At the r²SCAN level, ordered In₁.₇₅Ga₀.₁₈₇₅Al₀.₀₆₂₅O₃ (P1̄) shows a unit cell volume of 1010 Å³ and a number of atoms in the cell of 80.
At the r2SCAN+rVV10 level, La₄Sb₃O₄ (I4/mmm) shows a unit-cell volume of 513.5 Å³ and a number of atoms in the cell of 22.
According to LDA, Ta₄NbMoC₆ (Cm) has a unit cell volume of 257.7 Å³ and a number of atoms in the cell of 24.
According to r²SCAN, Lu₃YB₄ (P6̄m2) has a unit cell volume of 125.2 Å³, a number of formula units Z of 1 and a volume per atom of 15.65 Å³.
According to r²SCAN, Ba₅CAs₂ (P3̄) has a unit cell volume (24 atoms) of 1147 Å³ and a volume per atom of 47.80 Å³.
According to GGA-PBEsol, In5Al2P7 (R3m) has a unit cell volume (hexagonal axes, 42 atoms) of 1004 Å³.
At the r²SCAN level, LiZn₇Ag₆ (Amm2) shows a unit cell volume of 426.5 Å³ and a number of formula units Z of 2.
At the r2SCAN+U level, beta-VO(SO₄) shows a conventional cell volume (Z = 4) of 329.6 Å³.
At the r²SCAN level, Zn₃As₂O₆ (P2₁/c) shows a unit cell volume (44 atoms) of 678.0 Å³ and a volume per atom of 15.41 Å³.
According to r²SCAN, PbTa₂O₆ (C2/c) has a unit cell volume of 474.1 Å³, a number of formula units Z of 4 and a volume per atom of 13.17 Å³.
At the r²SCAN level, TiAuB (P3̄m1) shows a conventional cell volume (6 atoms) of 78.41 Å³ and a volume per atom of 13.07 Å³.
According to mBEEF, Na3Ba3P2Sb (P-62m) (remark: doubtful: the cell isn't fully relaxed) has a cell volume V (9 atoms) of 274.1 Å³.
According to r2SCAN+D3(BJ), Sc₂HfN₂ (R3̄m) has a unit-cell volume (hexagonal axes) of 209.8 Å³ and a number of formula units Z of 3.
At the LDA level, NaHSe (R-3m) shows a unit cell volume (hexagonal axes, Z = 6) of 314.8 Å³.
According to HSEsol, La₃Mg₄Lu (P4/mmm) has a unit cell volume of 234.7 Å³ and a number of formula units Z of 1.
At the r²SCAN level, NpSbO (P4/nmm) shows a unit-cell volume of 131.0 Å³ and a number of formula units Z of 2.
According to r²SCAN, BiNbO₄ (P2₁3) has a unit cell volume (24 atoms) of 381.4 Å³.
According to Stillinger-Weber (force field), ordered Hg₀.₂₅Cd₀.₇₅S₀.₇₅Se₀.₂₅ (P3m1) has a conventional cell volume of 205.0 Å³ and a number of atoms in the cell of 8.
At the r²SCAN level, Mn2Ga (Fmmm) shows a cell volume (24 atoms) of 374.0 Å³ and a volume per atom of 15.58 Å³.
According to SOGGA, SrZn2GeSi (Fmm2) has a volume of the conventional unit cell of 377.8 Å³ and a number of formula units Z of 4.
At the PET-MAD-S 1.6 (machine-learned potential) level, orthorhombic Ba₂LaCu₃O₇ shows a unit cell volume of 178.3 Å³, a number of atoms in the cell of 13 and a volume per atom of 13.72 Å³.
According to revPBE, hexagonal CdSe has a conventional cell volume of 121.9 Å³, a number of formula units Z of 2 and a volume per atom of 30.48 Å³.
According to r²SCAN, NaZnFe2O4 (R-3m) has a cell volume (hexagonal axes) of 244.3 Å³, a number of atoms in the cell of 24 and a volume per atom of 10.18 Å³.
At the GGA-PBEsol level, TaCu₆Ga₆ (Immm) shows a conventional cell volume of 349.2 Å³ and a number of formula units Z of 2.
According to PET-OMAD-S (machine-learned potential), GaAlSe3 (R3c) has a unit cell volume (hexagonal axes, Z = 6) of 624.4 Å³.
At the GFN1-xTB (tight binding) level, luberoite (Pt₅Se₄) shows a unit cell volume of 352.6 Å³, a number of formula units Z of 2 and a volume per atom of 19.59 Å³.
According to r²SCAN, InAl₃S₆ (Cm) has a unit cell volume of 403.7 Å³ and a number of formula units Z of 2.
According to MACE-MPA-0 (machine-learned potential), ZrCoAs (F4̄3m) has a cell volume of 199.2 Å³ and a number of atoms in the cell of 12.
At the optB86b-vdW level, Ti3Nb3Al2C4 (P-3m1) shows a volume of the conventional unit cell of 157.3 Å³ and a number of atoms in the cell of 12.
At the vdW-DF2 level, CaAg₂Sn₂ (Fmmm) shows a volume of the conventional unit cell of 557.6 Å³ and a number of formula units Z of 4.
At the GFN1-xTB (tight binding) level, Ge₂Sn (P3m1) shows a conventional cell volume (6 atoms) of 161.4 Å³.
According to GGA-PBEsol, Pb₃Ag₂Zn₂P₄ (P3̄m1) has a conventional cell volume (Z = 1) of 231.9 Å³.